According to DFT (r2SCAN), the rhombohedral InAg4Mg3(11-20) surface (R-3m) has a work function of 4.24 eV. At the DFT (r2SCAN) level, Cs2HgF6 (P63mc) shows a me* (DOS) of 20 m_0, a NC (300 K) of 2.2e+21 cm^-3, a separation between the lowest conduction band and the next one of the same spin of 0.00 eV, a hole effective mass mp* of 33 m_0, a valence-band density-of-states effective mass of 18 m_0 and an effective valence band density of states (300 K) of 2e+21 cm^-3. According to DFT (r2SCAN), rhombohedral NbZrBaRbO6 (R-3m) has a theoretical density of 5.94 g/cm³, an energy relative to the most stable decomposition products of -2 meV atom⁻¹ and a cohesive energy of 6.37 eV per atom. At the DFT (r2SCAN) level, rhombohedral Al13Fe3 (R3c) shows a stiffness coefficient c11 of 239 GPa, a stiffness coefficient c12 of 69.3 GPa, a stiffness coefficient c13 of 77.1 GPa, a stiffness coefficient c33 of 214 GPa, a stiffness coefficient c44 of 64.2 GPa and a stiffness coefficient c14 of 8.1 GPa. At the r²SCAN+rVV10 level, C36H44 (P-1) shows an effective mass of holes at an angle of 19° to [110] of 0.49 m_0 and an effective mass of holes at an angle of 16° to [1−10] of 3.0 m_0. According to hybrid DFT (HSE06), cubic NiBi12O20 (I23) (remark: the magnetic order is undecided) has a maximum atomic magnetic moment μ_max of 2.07 μ_B, a saturation magnetisation μ_0M_s of 0.09 T and an E(lowest non-FM order) − E(FM) of -1 meV per magnetic atom. At the DFT (r2SCAN) level, tetragonal Zn2Cu5Ti (I4/mmm) shows a maximum ρλ over the transport axes of 39.8 ×10⁻¹⁶ Ω m². At the r²SCAN with HSE06 band edges level, a Co_Sc center in monoclinic ScY5N6 (C2/m) (remark: further charges may be stable) shows a (+/0) donor level above the valence band of 0.33 eV, a (+/0) donor level below the conduction band of 0.74 eV, a (0/-) acceptor level above the valence band of 0.63 eV and a (0/-) acceptor level below the conduction band of 0.44 eV. At the DFT (r2SCAN) level, orthorhombic AlGa2RuSc3Ge2 (Amm2) (remark: metallic, and in good metals electrons carry most of the heat) shows a bulk modulus divided by modulus of rigidity of 1.51, a speed of longitudinal sound waves of 5.97 km/s, a shear-wave speed cs of 3.54 km/s, an average acoustic velocity of 3.92 km/s, a Debye temperature of 450 K and a κL,min of 1.1 W/m-K. According to r²SCAN+rVV10, tetragonal Tl4OF2 (I-42m) has an average Bader volume of Tl of 28.2 Å3, an average Bader volume of O of 16.1 Å3 and an average Bader volume of F of 14.3 Å3. At the DFT (r2SCAN) level, rhombohedral AlV3Hf2 (R-3m) shows a largest sphere-integrated spin magnetic moment of 1.20 μ_B. According to r²SCAN with the coupling to phonons, cubic La4As3 (I-43d) has a r2SCAN Sommerfeld coefficient of 34.72 mJ/(mol K²). At the r²SCAN+U level, the monoclinic MnRbP2O7(100) surface (P21/c) (terminated by O over PO and 2 O) shows a γ_surf of 0.76 J m-2. According to DFT (r2SCAN), monoclinic K2PO4 (P21/c) has an effective mass mn* for electrons 11° away from the a axis of 16 m_0, an electron mass 11° off the ab-plane normal of 34 m_0 and a conduction-band effective mass along b of 40 m_0. At the DFT (r2SCAN) level, TiNiSi4 (R-3m) (-1.5% uniaxial strain along [11-20]) shows a minimum optical phonon frequency ω_min at the Γ point (imaginary modes negative) of 154.8 cm⁻¹. According to DFT-LDA, monoclinic Ni10AuAg (C2/m) has a density of states N(E) averaged over approximately EF ± 0.4 eV of 1.593 states/eV per atom, a spin polarization around the Fermi energy of -55.32 % and a largest on-site spin moment of 0.542 μ_B.